Within DFT-PBEsol, Au3Nb2 (space group Immm) is found to have a volume of the unit cell of 169.5 Å³ and a number of atoms in the cell of 10. Within DFT-r2SCAN, La2Ni4Sb3As (space group P-4m2) is found to have a volume of the unit cell of 195.0 Å³ and a number of formula units Z of 1. Ti2GaLiO6 (space group R3) was studied in r2SCANh, where its volume of the unit cell (hexagonal axes, Z = 3) equals 294.0 Å³. cotunnite-type PbBr2 (space group Pnma) was studied in r2SCAN+rVV10, where its cell volume equals 362.4 Å³ and its number of atoms in the cell equals 12. RuTaTe4 (space group Pmn2_1) was studied in DFT-r2SCAN, where its volume of the conventional unit cell (24 atoms) equals 654.7 Å³. Within DFT-r2SCAN, Ac2O3 (space group P-3m1) is found to have a unit cell volume of 91.70 Å³ and a number of atoms in the cell of 5. IrSbAs (space group P2_1/c) was studied in PET-MAD-S 1.6+D3(BJ) (machine-learned potential), where its cell volume equals 237.0 Å³ and its number of atoms in the cell equals 12. Pt3Te5Se (space group R3) was studied in r2SCAN+D3(BJ), where its unit cell volume (hexagonal axes) equals 652.9 Å³ and its number of atoms in the cell equals 27. Mg2HgSSe2 (space group P3m1) was studied in DFT-PBEsol, where its cell volume (6 atoms) equals 154.8 Å³ and its volume per atom equals 25.81 Å³. Tl4CsF5 (space group Ama2) was studied in DFT-PBE, where its cell volume V equals 1024 Å³ and its number of formula units Z equals 4. Cd3SSeTe (space group Imm2) was studied in MACE-MPA-0 (machine-learned potential), where its volume of the conventional unit cell equals 369.7 Å³ and its number of atoms in the cell equals 12. Pt2HfS3Se3 (space group P3m1) was studied in rVV10, where its unit cell volume equals 195.2 Å³, its number of atoms in the cell equals 9 and its volume per atom equals 21.69 Å³.